First-principles data

compound & symmetry & functional & result \\
\hline
FeCoNi2 & Pmmm & EAM (force field) & volume of the unit cell 44.46 Å³; number of formula units Z 1 \\
ZrTa2 & Fd-3m & r2SCAN & volume of the unit cell 485.8 Å³; number of formula units Z 8 \\
ZrSiTe & P4/nmm & r²SCAN+D3(BJ) & volume of the unit cell (6 atoms) 133.4 Å³; volume per atom 22.23 Å³ \\
Fr2AgCl5 & P4/mmm & PBEsol & volume of the unit cell (Z = 1) 268.3 Å³ \\
Rh & Fm-3m & r²SCANh & volume of the unit cell (4 atoms) 54.20 Å³; volume per atom 13.55 Å³ \\
TlIn3Se4 & I422 & r²SCAN+rVV10 & volume of the unit cell (16 atoms) 441.8 Å³ \\
tetragonal Mo2B & I4/mcm & r²SCAN+SOC & volume of the unit cell (12 atoms) 145.7 Å³ \\
NaTlAgCl3 & P21/m & r²SCAN+rVV10 & volume of the unit cell 307.1 Å³; number of formula units Z 2 \\
PO2 & P21/m & r²SCAN+rVV10 & volume of the unit cell (Z = 4) 144.6 Å³ \\
CaS3 & Aea2 & r2SCAN & volume of the unit cell 358.7 Å³; number of atoms in the cell 16; volume per atom 22.42 Å³ \\
NiPtF6 & R-3 & optPBE-vdW & volume of the unit cell (hexagonal axes) 293.3 Å³; number of atoms in the cell 24; volume per atom 12.22 Å³ \\
LuFe4Cm3O12 & Pm & r²SCAN+U & volume of the unit cell 232.8 Å³; number of atoms in the cell 20 \\
In2GaAlSe6 & Pm & r²SCAN+rVV10 & volume of the unit cell 254.4 Å³; number of formula units Z 1 \\
CdHfF6 & Fm-3m & PET-MAD-S 1.6 (machine-learned potential) & volume of the unit cell 599.0 Å³; number of atoms in the cell 32 \\
HgGa2Te2Se2 & P1 & PBEsol & volume of the unit cell 199.2 Å³; number of atoms in the cell 7 \\
ScNiGa & P-62m & PET-OMat-S (machine-learned potential) & volume of the unit cell (Z = 3) 140.7 Å³ \\